{"formula": "AuNi2InSn4", "sg": "P-3m1, #164", "xc": "PBEsol", "volume of the conventional unit cell [Å³]": 162.7, "number of atoms in the cell": 8}
{"formula": "NaMn2O4", "sg": "C2/m, #12", "xc": "r2SCAN+U", "volume of the conventional unit cell (Z = 4) [Å³]": 282.5, "volume per atom [Å³]": 10.09}
{"formula": "Pd5Se", "sg": "C2/m", "xc": "MACE-MPA-0 (machine-learned potential)", "volume of the conventional unit cell [Å³]": 188.8, "number of formula units Z": 2}
{"formula": "Cu2CdSnSSe3", "sg": "Cm, #8", "xc": "r2SCAN50", "volume of the conventional unit cell (Z = 2) [Å³]": 378.0}
{"formula": "SC16 GaAs", "sg": "Pa-3, #205", "xc": "PBEsol", "volume of the conventional unit cell (Z = 8) [Å³]": 332.4}
{"formula": "Tl2Ca(SeO3)2", "sg": "C2/m, #12", "xc": "r2SCAN+rVV10", "volume of the conventional unit cell (22 atoms) [Å³]": 381.9, "volume per atom [Å³]": 17.36}
{"formula": "Y3Pd7Si9", "sg": "C2", "xc": "r2SCAN", "volume of the conventional unit cell (38 atoms) [Å³]": 671.1}
{"formula": "CsRbTeF6", "sg": "P3, #143", "xc": "LDA", "volume of the conventional unit cell [Å³]": 156.5, "number of formula units Z": 1}
{"formula": "Au2CdSiTe4", "sg": "I-4", "xc": "optB88-vdW", "volume of the conventional unit cell (16 atoms) [Å³]": 517.4}
{"formula": "Ba2InSbSe5", "sg": "Cmc21, #36", "xc": "r2SCAN", "volume of the conventional unit cell (36 atoms) [Å³]": 1102}
{"formula": "CaYPd6", "sg": "P4/mmm, #123", "xc": "r2SCAN", "volume of the conventional unit cell (8 atoms) [Å³]": 137.3}
{"formula": "Sc2Zn5In", "sg": "Cmcm, #63", "xc": "r2SCAN", "volume of the conventional unit cell (Z = 4) [Å³]": 569.6, "volume per atom [Å³]": 17.80}